monoclinic K2GeOS2 (space group C2/m)
functional: r2SCAN+rVV10
density of states effective mass for electrons: 0.45 m_e
CB effective density of states at 300 K: 7.6e+18 cm⁻³
gap to the next-higher conduction band: 1.28 eV
effective mass of a hole (m*h): 2.9 m_e
mdh*: 5.3 m_e
valence-band effective DOS at 300 K: 3.1e+20 cm⁻³

orthorhombic vanadium pentoxide (V2O5) (space group Pnma), Cr(V) defect, 4c (0.37, 0.25, 0.02)
functional: r2SCAN+rVV10 with HSE06 band edges
remark: further charges may be stable
ZPL (e⁻ capture at q = +1): 1.96 eV
relaxation energy for electron capture in charge state +1: 0.71 eV
average vibrational quantum for electron capture by a centre of charge +1: 77 meV
lower bound on the HR factor for electron capture at charge +1: 9.2
classical electron capture barrier ΔEb (initial charge +1): 0.55 eV
emission peak energy for radiative electron capture in charge state +1: 1.25 eV

Y6CrGe (space group P4/mmm)
functional: DFT-r2SCAN
magnetization M: 0.1 μB/atom

monoclinic SnCoSc4 (space group C2/c)
functional: DFT-r2SCAN
Sc–Co nearest-neighbor distance: 2.60 Å
Sc–Sn nearest-neighbor distance: 3.02 Å

tetragonal cerium oxychloride (CeOCl) (space group P4/nmm), 300 K
functional: r2SCAN+U
median phonon group velocity (heat-carrying modes, κ_max direction): 2.1 km/s
median relaxation time of heat-carrying phonons along the highest-κ direction: 4.9 ps

trigonal W2InK3O9 (space group P-3m1)
functional: DFT-r2SCAN
enthalpy of formation: -2.3 eV atom⁻¹

Cs2NaAlBr6 (space group Fm-3m)
functional: PET-MAD-S 1.6 (machine-learned potential)
enthalpy of formation: -1.8 eV atom⁻¹

orthorhombic Zr3Ca5F22 (space group P2_12_12)
functional: DFT-r2SCAN
root-mean-square displacement of calcium atoms along a at 298 K: 0.091 Å
√⟨u_b²⟩ of Ca at 298 K: 0.087 Å
u_rms,∥c(Ca, 298 K): 0.096 Å
root-mean-square displacement of zirconium atoms along a at 298 K: 0.064 Å
√⟨u_b²⟩ of Zr at 298 K: 0.068 Å
u_rms,∥c(Zr, 298 K): 0.070 Å

rhombohedral Co8Ge (space group R-3)
functional: DFT-r2SCAN
theoretical VBM–CBM gap: 0.0 eV

hexagonal SnMgLa (space group P6_3/mmc)
functional: DFT-r2SCAN
electronic DOS at the Fermi energy: 0.60 per eV per atom

YScO2S (space group P21/m)
functional: DFT-r2SCAN
Vzz at the Y nucleus: 3.99 ×10²¹ V/m²
asymmetry parameter η of the Y EFG tensor: 0.36
Vzz at the Sc nucleus: 5.20 ×10²¹ V/m²
asymmetry parameter η of the Sc EFG tensor: 0.45
modulus of the scandium nuclear quadrupole coupling e²Qq/h: 27.6 MHz
highest pure quadrupole resonance frequency of scandium: 5.80 MHz

trigonal SiS2O8 (space group P-3)
functional: DFT-HSE06
hole Fermi surface complexity factor (HSE06): 2.3
minimum effective mass of holes over all directions at the HSE06 level: 2.17 m_e
HSE06 hole effective mass along the heaviest direction: 5.18 m_e
minimum vertical separation between the two highest valence bands near the VBM (HSE06): 0.02 eV
assured p-type complexity factor at the HSE06 level: 2.1
assured valence-band density of states effective mass at the HSE06 level: 4.64 m_e

monoclinic SnTi4S10 (space group C2/m), +2.4% biaxial strain parallel to (001)
functional: rev-vdW-DF2
theoretical lowest direct bandgap: 0.250 eV

monoclinic Ga2Ag2Te3Se (space group C2), Si(Ga) defect
functional: DD-RSH-CAM
ε(+1/-1) − Ev: 1.42 eV
Ec − ε(+1/-1): 0.16 eV

ilmenite-type zinc metatitanate
functional: DFT-r2SCAN
average on-site force constant of Zn: 131 N/m
average on-site force constant of Ti: 374 N/m
average on-site force constant of O: 207 N/m

orthorhombic SrBa2O3 (space group Cmcm), pressurized to 1.5 GPa
functional: DFT-PBEsol
mean atomic volume: 18 Å^3/atom